We ran HSE06 on Cu2 In1 S2 Se1 in Cc, monoclinic and found that its calculated band gap with SOC is 0.00 eV.